Formula	Space group	Functional	Result
RbInF4·2H2O	C2/c	r2SCAN meta-GGA	cell volume V (Z = 4) 600.0 Å³
Sn2Te3	Pnma	HSE06 hybrid DFT	unit cell volume (Z = 4) 673.6 Å³
MgGeZn2S4	Pmm2	DFT-LDA	volume of the conventional unit cell (8 atoms) 189.5 Å³
MgSiAs2	P41212	r2SCAN meta-GGA	cell volume V (Z = 4) 389.8 Å³
rhombohedral CaTl₂Se₂O₈	R3̄m, no. 166	HSE06 hybrid DFT	unit cell volume (hexagonal axes) 653.3 Å³; number of formula units Z 3
orthorhombic CaThSi₃	Cmcm, no. 63	r2SCAN+rVV10	unit-cell volume (Z = 4) 429.6 Å³
hexagonal SnGe	P6₃mc, no. 186	PET-MAD-S 1.6 (machine-learned potential)	cell volume V 116.2 Å³; number of formula units Z 2
orthorhombic Pd₆PtAu₅	Cmmm, no. 65	r2SCAN meta-GGA	cell volume V (Z = 2) 383.5 Å³; volume per atom 15.98 Å³
monoclinic Ce₄Rh₄Si₃	C2/c, no. 15	r2SCAN meta-GGA	cell volume 871.6 Å³; number of formula units Z 4
tetragonal Mn₆In₂N	P4/mmm, no. 123	GGA-PBEsol	unit-cell volume 110.7 Å³; number of formula units Z 1; volume per atom 12.30 Å³
rhombohedral MgHgSeTe	R3m, no. 160	GGA-PBEsol	volume of the conventional unit cell (hexagonal axes) 365.6 Å³; number of atoms in the cell 12; volume per atom 30.47 Å³
trigonal RuCo₄Ni₅	P3m1, no. 156	PET-OMat-S (machine-learned potential)	cell volume 112.2 Å³; number of atoms in the cell 10; volume per atom 11.22 Å³
atokite (Pd₃Sn)	-	LAK	unit cell volume 69.16 Å³; number of formula units Z 1; volume per atom 17.29 Å³
fcc Ir	Fm3̄m, no. 225	rVV10	unit cell volume (4 atoms) 59.96 Å³
rhombohedral Li₂NbBiO₆	R3, no. 146	GGA-PBE	volume of the unit cell (hexagonal axes) 369.1 Å³; number of atoms in the cell 30; volume per atom 12.30 Å³
rhombohedral Ba₂GdBiO₆	R3̄, no. 148	r2SCAN meta-GGA	unit cell volume (hexagonal axes, 30 atoms) 485.4 Å³
cubic Mg₂Pt₆B	Fm3̄m, no. 225	r2SCAN meta-GGA	conventional cell volume 528.0 Å³; number of atoms in the cell 36
CuFeCrO3	P-1	r2SCAN+U	cell volume V (Z = 2) 134.6 Å³
tetragonal HfZrZnGa	I4̄m2, no. 119	PET-OMAD-S (machine-learned potential)	cell volume V (Z = 2) 141.8 Å³
Sr4Zn	I4/m	optB88-vdW	unit cell volume 435.0 Å³; number of atoms in the cell 10
CaGa5	P-6m2	GGA-PBEsol	volume of the unit cell 122.3 Å³; number of atoms in the cell 6; volume per atom 20.38 Å³
trigonal TiCo₂PdSi₅	P3m1, no. 156	PET-OMat-S (machine-learned potential)	volume of the conventional unit cell (Z = 1) 129.0 Å³
tetragonal SrCa₃Ru₄P₄	I4mm, no. 107	HSE06 hybrid DFT	conventional cell volume 529.3 Å³; number of formula units Z 2
SnSi3Ge4	P-43m	GGA-PBEsol	volume of the unit cell 182.8 Å³; number of formula units Z 1; volume per atom 22.85 Å³